Within r2SCAN with HSE06 band edges, Al on Zn's site in cubic ZnIn2S4 in Fd-3m (in the growth that favours it most) is found to have a formation energy at the VBM for charge state +1 of -1.60 eV and a formation energy at the VBM for charge state 0 of 0.75 eV.
N substituting for O in orthorhombic Ca<sub>2</sub>Al<sub>2</sub>Hf<sub>2</sub>O<sub>9</sub> in Pbcn, orthorhombic (site 4c at 0 0.48 0.25, in the growth that favours it most) was studied in r2SCAN with HSE06 band edges, where its formation energy at the VBM for charge state 0 equals 2.28 eV and its formation energy at the VBM for charge state -1 equals 4.77 eV.
A vacant Ga site in GaP (in the growth that favours it most) was studied in r2SCAN with HSE06 band edges (remark: further charges may be stable), where its formation energy at the VBM for charge state +3 equals 1.83 eV, its formation energy at the VBM for charge state +2 equals 2.24 eV, its formation energy at the VBM for charge state +1 equals 2.46 eV, its formation energy at the VBM for charge state 0 equals 3.66 eV, its formation energy at the VBM for charge state -1 equals 4.44 eV and its formation energy at the VBM for charge state -2 equals 5.14 eV.
Within r2SCAN+rVV10 with HSE06 band edges, Ba on K's site in K2AuP in Cmcm (in the growth that favours it most) is found to have a formation energy at the VBM for charge state +1 of -0.54 eV and a formation energy at the VBM for charge state 0 of 0.92 eV.
The Si self-interstitial in X1-Lu<sub>2</sub>SiO<sub>5</sub> (in the growth that favours it most) was studied in r2SCAN with HSE06 band edges, where its formation energy at the VBM for charge state +4 equals -8.76 eV, its formation energy at the VBM for charge state +3 equals -5.08 eV, its formation energy at the VBM for charge state +2 equals -2.84 eV, its formation energy at the VBM for charge state +1 equals 1.35 eV, its formation energy at the VBM for charge state 0 equals 5.72 eV and its formation energy at the VBM for charge state -1 equals 10.57 eV.
F substituting for S in monoclinic Ag<sub>2</sub>CdSiSe<sub>2</sub>S<sub>2</sub> in C2, monoclinic (in the growth that favours it most) was studied in r2SCAN with HSE06 band edges, where its formation energy at the VBM for charge state +1 equals 0.30 eV, its formation energy at the VBM for charge state 0 equals 1.69 eV and its formation energy at the VBM for charge state -1 equals 2.81 eV.
Within r2SCAN+rVV10 with HSE06 band edges, N substituting for Te in tetragonal ZrOTe in P4/nmm, tetragonal (in the growth that favours it most) is found to have a formation energy at the VBM for charge state +1 of 2.26 eV and a formation energy at the VBM for charge state -1 of 3.24 eV.
Within r2SCAN with HSE06 band edges, Ti on Sc's site in ScTiSbO6 in P-31c (in the growth that favours it most) is found to have a formation energy at the VBM for charge state +1 of -2.05 eV, a formation energy at the VBM for charge state 0 of 1.43 eV and a formation energy at the VBM for charge state -1 of 5.36 eV.
Within r2SCAN with HSE06 band edges, Al substituting for Zn in cubic Zn<sub>4</sub>P<sub>6</sub>ON<sub>12</sub> in I-43m, cubic (in equilibrium with the phases into which the crystal would decompose) is found to have a formation energy at the VBM for charge state +1 of -0.94 eV, a formation energy at the VBM for charge state 0 of 2.77 eV and a formation energy at the VBM for charge state -1 of 6.51 eV.
The H interstitial in triclinic Ag<sub>2</sub>W<sub>2</sub>O<sub>7</sub> in P-1, triclinic (in equilibrium with the phases into which the crystal would decompose) was studied in r2SCAN with HSE06 band edges, where its formation energy at the VBM for charge state +1 equals -0.65 eV and its formation energy at the VBM for charge state -1 equals 3.71 eV.
Si substituting for B in orthorhombic Li<sub>4</sub>CaB<sub>10</sub>O<sub>16</sub>(OH)<sub>4</sub> in Pnc2, orthorhombic (site 2b at 0.5 0 0.97, in the growth that favours it most) was studied in r2SCAN with HSE06 band edges, where its formation energy at the VBM for charge state +1 equals -2.02 eV.
Ge on Al's site in RuAl2 in Fddd (in the growth that favours it most) was studied in r2SCAN with HSE06 band edges, where its formation energy at the VBM for charge state +1 equals 0.10 eV and its formation energy at the VBM for charge state 0 equals 0.68 eV.
Within r2SCAN with HSE06 band edges, B substituting for Si in β-FeSi<sub>2</sub> (site 16g at 0.13 0.04 0.73, in the growth that favours it most) (remark: further charges may be stable) is found to have a formation energy at the VBM for charge state 0 of 1.52 eV and a formation energy at the VBM for charge state -1 of 1.81 eV.
Within r2SCAN with HSE06 band edges, Nd substituting for Ba in trigonal BaMg<sub>5</sub>As<sub>4</sub> in P-3m1, trigonal (in the growth that favours it most) is found to have a formation energy at the VBM for charge state +1 of -0.83 eV and a formation energy at the VBM for charge state 0 of 0.53 eV.
Mg substituting for Cu in monoclinic CuSi<sub>2</sub>P<sub>3</sub> in Cc, monoclinic (in the growth that favours it most) was studied in r2SCAN with HSE06 band edges (remark: further charges may be stable), where its formation energy at the VBM for charge state +1 equals 0.18 eV and its formation energy at the VBM for charge state 0 equals 1.13 eV.
Within r2SCAN with HSE06 band edges, Si on N's site in Ba3Ir(CN)3 in P63/m (in the growth that favours it most) (remark: further charges may be stable) is found to have a formation energy at the VBM for charge state +1 of 3.98 eV and a formation energy at the VBM for charge state -1 of 3.38 eV.